Within SCAN+rVV10, the (11-20) surface plane of CuSe2 [P63/mmc] (slab thickness = 9.5 Å) is found to have an electron work function of 5.33 eV.
Within r²SCAN+rVV10, the (001) surface of AgCu2SbTe4 [I-42m] (ending in 2 Te over 2 Cu) is found to have an electron work function of 5.12 eV.
Within r²SCAN, the (110) surface plane of CoIr4 [I4/m] (Co termination above Ir) is found to have an electron work function of 4.49 eV.
Within r²SCAN, the (001) surface plane of Mo3CoB3 [Cmcm] (MoB termination above MoB and MoB) is found to have an electron work function of 4.21 eV.
Within r²SCAN, the (100) surface of TaNiB2 [Pnma] (ending in 2 Ni over Ta) is found to have an electron work function of 4.55 eV.
Within HSE, the (001) surface plane of CoPd2 [I4/mmm] (slab thickness = 5.5 Å) is found to have an electron work function of 4.66 eV.
The (211) surface plane of Nb4CrSi3 [I4/mcm] was studied in r²SCAN, where its electron work function equals 3.68 eV.
Within MGGAC, a (110) film of Ba2MgAu (about 8 Å thick (on the ordered crystal's own axes)) is found to have an electron work function of 2.33 eV.
Within GGA-PBEsol, the (11-20) surface of Rh2Co4Pt [R3m] (3.9 Å film) is found to have an electron work function of 4.67 eV.
Within r²SCAN, the (112) surface of Zr3Ga5 [Cmcm] is found to have an electron work function of 4.44 eV.
The (100) surface plane of Zr3W3N4 [C2] (slab thickness = 11.8 Å) was studied in HSE, where its electron work function equals 3.25 eV.
Within r²SCAN, the (0001) surface plane of TbPt2Sn [P63/mmc] (a half layer of Pt termination above Tb) is found to have an electron work function of 3.57 eV.